YSc5Pd4 (space group P4/mmm) by r²SCAN -> distance to the convex hull 65 meV atom⁻¹, cohesive energy E_c 4.76 eV atom⁻¹, electronic DOS g(E_F) 0.78 per eV per atom, band value of the electronic specific heat coefficient 18.4 mJ/(mol K²), density ρ 6.12 g/cm³
Rh₆MoV₃ (space group P2₁/m) by r²SCAN -> distance to the convex hull 30 meV atom⁻¹, cohesive energy E_c 5.59 eV atom⁻¹, electronic DOS g(E_F) 0.80 per eV per atom, band value of the electronic specific heat coefficient 18.8 mJ/(mol K²), density ρ 10.48 g/cm³
Ru₂La₃ (space group R3̄c) by r²SCAN -> distance to the convex hull 87 meV atom⁻¹, cohesive energy E_c 5.08 eV atom⁻¹, electronic DOS g(E_F) 0.44 per eV per atom, band value of the electronic specific heat coefficient 5.15 mJ/(mol K²), density ρ 7.20 g/cm³
CrTa₂YC₄ (space group Cmcm) by r²SCAN -> distance to the convex hull 51 meV atom⁻¹, cohesive energy E_c 7.21 eV atom⁻¹, electronic DOS g(E_F) 0.25 per eV per atom, band value of the electronic specific heat coefficient 4.72 mJ/(mol K²), density ρ 9.45 g/cm³, heat of formation with spin-orbit effects included -0.458 eV atom⁻¹
In₃ZnSr₄ (space group P4/mmm) by r²SCAN -> distance to the convex hull 34 meV atom⁻¹, cohesive energy E_c 2.43 eV atom⁻¹, electronic DOS g(E_F) 0.56 per eV per atom, band value of the electronic specific heat coefficient 10.64 mJ/(mol K²), density ρ 4.85 g/cm³
Fe₃Ta₅ (space group P6₃/mcm) by r²SCAN -> distance to the convex hull 165 meV atom⁻¹, cohesive energy E_c 6.63 eV atom⁻¹, electronic DOS g(E_F) 0.90 per eV per atom, band value of the electronic specific heat coefficient 16.96 mJ/(mol K²), density ρ 14.42 g/cm³, heat of formation with spin-orbit effects included 0.079 eV atom⁻¹
Ga₂Cu₆Mn (space group C2/m) by r²SCAN -> distance to the convex hull 85 meV atom⁻¹, cohesive energy E_c 3.63 eV atom⁻¹, electronic DOS g(E_F) 0.27 per eV per atom, band value of the electronic specific heat coefficient 5.76 mJ/(mol K²), density ρ 8.14 g/cm³
IrCo₂V (space group P4/mmm) by r²SCAN -> distance to the convex hull 79 meV atom⁻¹, cohesive energy E_c 5.54 eV atom⁻¹, electronic DOS g(E_F) 0.64 per eV per atom, band value of the electronic specific heat coefficient 6.04 mJ/(mol K²), density ρ 12.45 g/cm³, heat of formation with spin-orbit effects included -0.225 eV atom⁻¹